Computed values

4H-silicon carbide, complex formed by an As dopant on a Si site and a B dopant on a Si site by r2SCAN => Eb (energy released on pairing) for As_{Si}¹⁺ + B_{Si}¹⁻ -> (As_{Si}-B_{Si})⁰ 0.57 eV
β-gallium oxide (C2/m, No. 12), complex formed by a Be dopant on a Ga site and a N dopant on an O site by PBE0 (remark: Be_Ga–N_O(+2) has rearranged away from the named sites; the host may rearrange around Be_Ga–N_O(+2)) => Eb (energy released on pairing) for Be_{Ga}⁰ + N_{O}²⁺ -> (Be_{Ga}-N_{O})²⁺ 1.66 eV
m-zirconia, complex formed by a C dopant on an O site and a Ta dopant on a Zr site by PBE0 (remark: the host may rearrange around C_O–Ta_Zr(+7); C_O–Ta_Zr(+7) may not be converged; C_O(+6) may not be converged) => Eb (energy released on pairing) for C_{O}⁶⁺ + Ta_{Zr}¹⁺ -> (C_{O}-Ta_{Zr})⁷⁺ -1.01 eV
o-hafnium oxide (Pca2₁, No. 29), complex formed by a Ti dopant on a Hf site and a Zr dopant on a Hf site by HSE06 => Eb (energy released on pairing) for EF = Ev + Eg/2 0.01 eV, Eb (energy released on pairing) for n-type limit, EF = Ec -0.37 eV, Eb (energy released on pairing) for neutral defects 0.01 eV